DFT results

[r2SCAN] ScZnAl intermetallic (P4122, tetragonal): formation energy = -0.47 eV/atom
[r2SCAN] Pb(SCN)2 (Pm): formation energy = 0.09 eV/atom [measured: Pb(SCN)2 (C2/c): formation enthalpy = 27.5 kcal/mol, or 0.17 eV/atom (298 K)]
[PBE] rubidium manganese chloride (RbMnCl4) (R-3, rhombohedral): formation energy = -1.38 eV/atom
[r2SCAN] Pd4AgInSi (P4/mmm): formation energy = -0.53 eV/atom
[PBEsol] ZrTaNb2N4 (P4mm): formation energy = -1.33 eV/atom
[r²SCAN+rVV10] iron telluride (FeTe2) (Pa-3, cubic): formation energy = -0.06 eV/atom [measured: FeTe2 (Pnnm): formation enthalpy = -17.2 kcal/mol (298 K)]
[r2SCAN] K2CaSiO4 (I-4, tetragonal): formation energy = -2.68 eV/atom
[r2SCAN] β-LiSn (I41/amd): formation energy = -0.33 eV/atom [measured: LiSn (ζ): formation enthalpy = -70.2 kJ/mol]
[r2SCAN] FeCr3S6 (R-3): formation energy = -0.90 eV/atom
[r2SCAN] BaTaO2F3 (P4/nmm, tetragonal): formation energy = -3.63 eV/atom
[r2SCAN] K2NiSb2 (Cmmm): formation energy = -0.33 eV/atom
[LDA] ZrNI (P21/m): formation energy = -1.59 eV/atom
[r2SCAN] barium silver oxide (BaAg2O4) (I41/a, tetragonal): formation energy = -1.07 eV/atom
[r2SCAN] sodium gadolinium oxide (Na3GdO3) (P-31m, trigonal): formation energy = -2.10 eV/atom
[r2SCAN] Sr3Co2W2O12 (P-4m2): formation energy = -2.41 eV/atom
[LDA] Sn2Cd4Se3Te3 (P3m1, trigonal): formation energy = -0.20 eV/atom